Computed values

r²SCAN+rVV10 gives I4/mmm Ca4P2O(001) on Fm-3m CaF2(111) an ideal work of separation of 0.607 J m⁻², a minimum atom–atom distance between film and substrate of 2.25 angstrom and an interfacial dipole energy of 0.349 eV. r²SCAN+rVV10 gives I4/mcm Co2B(101) covered by I4/mcm Fe2B(101) an ideal work of separation of 6.21 J m⁻², a minimum atom–atom distance between film and substrate of 2.05 angstrom and a ΔΦ (Fe2B relative to Co2B) of -0.293 eV. r²SCAN+rVV10 predicts that Fd-3m C(100) covered by Pnma LaBO3(101) has an ideal work of separation of 0.87 J m⁻² and a minimum atom–atom distance between film and substrate of 1.46 angstrom. r²SCAN+rVV10 gives Sr(001)/C-terminated WC(0001) an ideal work of separation of 3.08 J m⁻², a Wad (capped at 2γ_metal) of 0.84 J m⁻², a Young–Dupré contact angle of 0 ° and an interfacial separation of 1.85 angstrom. r²SCAN+rVV10 gives R-3m GaGeTe(0001) covered by P4/nmm BaZrN2(001) an ideal work of separation of 0.38 J m⁻², a minimum atom–atom distance between film and substrate of 3.63 angstrom and an interfacial dipole energy of -1.75 eV. r²SCAN+rVV10 gives I-43m Ca4Al6O13(100) covered by Pna21 ZnCl2(010) an ideal work of separation of 1.17 J m⁻², a minimum atom–atom distance between film and substrate of 1.89 angstrom and an interfacial dipole energy of 2.23 eV. r²SCAN+rVV10 gives Pm-3n Cr3Si(111) covered by P63/mmc AlTi4N3(0001) an ideal work of separation of 4.90 J m⁻², a minimum atom–atom distance between film and substrate of 2.38 angstrom and a ΔΦ (AlTi4N3 relative to Cr3Si) of 0.717 eV. r²SCAN+rVV10 gives Cm AlGa3N4(010) [wurtzite (11-20)] covered by Pm-3m CoAl(110) (remark: this method failed a lab check: work of separation) an ideal work of separation of 2.05 J m⁻².